r²SCAN gives HfGeC6 (P63mc) a unit cell volume (Z = 2) of 293.8 Å³.

r²SCAN gives ZrCuSn (Pnma) a unit cell volume (12 atoms) of 223.6 Å³.